Simulation summary

[DFT (r2SCAN)] monoclinic RbSc₄Zr₃N₈ (P2/m): density = 5.32 g/cm³, energy above competing phases = 13 meV/atom, cohesive energy = 6.42 eV/atom, states at Fermi level = 0.12 per eV per atom
[DFT (r2SCAN)] tetragonal Zr₂TaNb₆Pb (P4/mmm): density = 9.59 g/cm³, energy above competing phases = 80 meV/atom, cohesive energy = 6.07 eV/atom, states at Fermi level = 1.11 per eV per atom
[DFT-PBEsol] Tc3C (P-6m2): density = 10.70 g/cm³, energy above competing phases = 28 meV/atom, states at Fermi level = 0.57 per eV per atom
[DFT (r2SCAN)] monoclinic Ga₈Si (C2/m): density = 5.52 g/cm³, energy above competing phases = 38 meV/atom, cohesive energy = 3.00 eV/atom, states at Fermi level = 0.15 per eV per atom
[DFT (r2SCAN)] monoclinic BaGdO (P2₁/c): density = 4.86 g/cm³, cohesive energy = 4.99 eV/atom, states at Fermi level = 0.23 per eV per atom
[r2SCAN+rVV10] monoclinic In₂GaAlTe₄ (C2) (remark: elastically unstable): density = 5.35 g/cm³
[DFT (r2SCAN)] melt-quenched amorphous Fe₅₅Si₂₀Zr₁₉Co₆ (remark: a learned potential made the glass): density = 6.847 g/cm³, mean coordination = 12.21, mean bond length = 2.688 Å, formation energy = -0.184 eV/atom
[r2SCAN+rVV10] glassy Se₉₂P₈ (remark: a learned potential made the glass): density = 4.05 g/cm³
[r2SCAN+rVV10] orthorhombic C₁₄H₁₂InN₅O₈ (Aea2): density = 1.96 g/cm³
[DFT (r2SCAN)] rhombohedral Hf₆InN (R3̄): density = 12.68 g/cm³, energy above competing phases = 67 meV/atom, cohesive energy = 6.22 eV/atom, states at Fermi level = 0.74 per eV per atom
[r2SCAN+rVV10] glassy Y₂O₃-HfO₂-Al₂O₃-La₂O₃ (molar ratio 22.7:43.8:19.5:14.1) (remark: a learned potential made the glass): density = 6.208 g/cm³, Young's modulus = 110.250 GPa, mean coordination of the cations = 5.883, mean bond length = 2.191 Å, formation energy = -3.658 eV/atom
[DFT (r2SCAN)] orthorhombic TiInC (Cmcm): density = 6.26 g/cm³, energy above competing phases = 212 meV/atom, cohesive energy = 5.34 eV/atom, states at Fermi level = 0.31 per eV per atom
[DFT (r2SCAN)] tetragonal MgZrZn₆ (P4/mmm): density = 6.560 g/cm³, mean distance to the nearest neighbour = 2.795 Å, lattice constant a = 4.093 Å, lattice constant c = 7.673 Å, mean distance from the Zr site to its 12 nearest neighbours = 2.849 Å
[DFT (r2SCAN)] Ge3SnSeTe3 (P4/mmm): density = 6.098 g/cm³, mean distance to the nearest neighbour = 2.898 Å, lattice constant a = 4.257 Å, lattice constant c = 12.00 Å, mean distance from the Ge site to its 6 nearest neighbours = 2.996 Å
[DFT (r2SCAN)] cubic SrCaAl₄ (F4̄3m): density = 2.92 g/cm³, energy above competing phases = 18 meV/atom, cohesive energy = 3.35 eV/atom, states at Fermi level = 0.44 per eV per atom
[r2SCAN+rVV10] hexagonal InTe (P6₃/mmc): density = 6.72 g/cm³, cohesive energy = 2.95 eV/atom, states at Fermi level = 0.309 per eV per atom [experiment: InTe (I4/mcm): density = 6.29 g/cm³ (298 K)]